r2SCAN with HSE06 band edges gives niobium replacing hafnium in CuInHfS4 [Imma, orthorhombic] (growth conditions most conducive to defect formation) a ΔH_f (E_F = E_VBM + E_g/2) of 0.42 eV.

r2SCAN with HSE06 band edges predicts that a copper monovacancy in AgCu3O2 [R-3m, rhombohedral] (growth conditions most conducive to defect formation) has a ΔH_f (E_F = E_VBM + E_g/2) of 0.95 eV.

r2SCAN with HSE06 band edges gives Ag vacancy in BaAgSeF [P4/nmm] (in the growth that favours it most) a ΔH_f (E_F = E_VBM + E_g/2) of -0.18 eV.

r2SCAN with HSE06 band edges gives antisite oxygen on the fluorine sublattice in La3Mo4O16F [P-1, triclinic] (growth conditions most conducive to defect formation) a ΔH_f (E_F = E_VBM + E_g/2) of 1.13 eV.

r2SCAN+rVV10 with HSE06 band edges predicts that selenium replacing sulfur in HfS3 (hafnium trisulfide) [Cmcm, orthorhombic] (Wyckoff site 8g, x = 0.2, y = 0.91, z = 0.25, growth conditions minimizing the defect's E_form) has a ΔH_f (E_F = E_VBM + E_g/2) of 0.14 eV.

r2SCAN with HSE06 band edges gives N on O's site in BaAl4O7 [Pnma] (site 8d at 0.19 0.53 0.15, in the growth that favours it most) a ΔH_f (E_F = E_VBM + E_g/2) of 1.74 eV.

r2SCAN with HSE06 band edges gives Te vacancy in Sr2TeF2 [I4/mmm] (in the growth that favours it most) (remark: further charges may be stable) a ΔH_f (E_F = E_VBM + E_g/2) of -0.20 eV.

r2SCAN+rVV10 with HSE06 band edges predicts that europium replacing magnesium in MgGa2Se2S2 [R-3m, rhombohedral] (growth conditions most conducive to defect formation) has a ΔH_f (E_F = E_VBM + E_g/2) of 0.70 eV.

r2SCAN+rVV10 with HSE06 band edges gives a bismuth monovacancy in BiInSe3 [Cmc21, orthorhombic] (growth conditions most conducive to defect formation) (remark: further charges may be stable) a ΔH_f (E_F = E_VBM + E_g/2) of 1.15 eV.

r2SCAN+rVV10 with HSE06 band edges gives fluorine replacing tellurium in Ga2Te3 (digallium tritelluride) [Cc, monoclinic] (4a position (0.13, 0.42, 0.36), optimal growth conditions for forming this defect) a ΔH_f (E_F = E_VBM + E_g/2) of 1.32 eV.

r2SCAN with HSE06 band edges predicts that lanthanum replacing strontium in tetragonal strontium hafnate [I4/mcm, tetragonal] (growth conditions most conducive to defect formation) (remark: further charges may be stable; The perfect crystal gains by a distortion that a defect or a carrier set off in another calculation, so it is probably unstable at 0 K, and these numbers are for the undistorted form) has a ΔH_f (E_F = E_VBM + E_g/2) of -1.62 eV.

r2SCAN with HSE06 band edges gives interstitial La in La3Cu3Sb4 [I-43d] (in the growth that favours it most) (remark: further charges may be stable) a ΔH_f (E_F = E_VBM + E_g/2) of 6.17 eV.

r2SCAN+rVV10 with HSE06 band edges gives antisite selenium on the germanium sublattice in ordered GeSe0.875S0.125 [P-1, triclinic] (2i site at (0.35, 0.46, 0.12), under the growth conditions most favorable for the defect) (remark: further charges may be stable) a ΔH_f (E_F = E_VBM + E_g/2) of 1.91 eV.

r2SCAN with HSE06 band edges predicts that erbium replacing lithium in Li7TaO6 [R3, rhombohedral] (3a position (0, 0, 0), optimal growth conditions for forming this defect) (remark: further charges may be stable) has a ΔH_f (E_F = E_VBM + E_g/2) of -0.31 eV.

r2SCAN+rVV10 with HSE06 band edges gives an oxygen monovacancy in Bi6WO12 [R-3, rhombohedral] (18f position, fractional coordinates 0.04, 0.2, 0.39, synthesis conditions most favouring the defect) (remark: further charges may be stable) a ΔH_f (E_F = E_VBM + E_g/2) of 0.51 eV.

r2SCAN with HSE06 band edges gives phosphorus replacing selenium in ullmannite-type IrSbSe [P213, cubic] (growth conditions most conducive to defect formation) a ΔH_f (E_F = E_VBM + E_g/2) of 0.56 eV.